Within r2SCAN, Rb2CrH5 [#123] (remark: not the ground state) is found to have a unit cell volume of 144.7 Å³, a number of formula units Z of 1 and a volume per atom of 18.09 Å³.
In3GaAl4As8 [#6] was studied in r2SCAN, where its unit cell volume (16 atoms) equals 397.6 Å³.
MgTiNi [#129] was studied in r2SCAN, where its conventional cell volume equals 94.02 Å³ and its number of atoms in the cell equals 6.
PdAg [#187] was studied in optB88-vdW, where its unit-cell volume (2 atoms) equals 32.94 Å³.
Within PBEsol, SrAgScS3 [#63] is found to have a conventional cell volume (Z = 4) of 494.2 Å³.
Within PBEsol, In3P2As [#156] is found to have a volume of the unit cell of 157.8 Å³, a number of formula units Z of 1 and a volume per atom of 26.30 Å³.
Within PET-OMat-S (machine-learned potential), NbW3 [Pm-3m] is found to have a unit cell volume (4 atoms) of 68.37 Å³.
Cr2Mo2N3 [#164] was studied in r2SCAN, where its conventional cell volume (7 atoms) equals 71.61 Å³.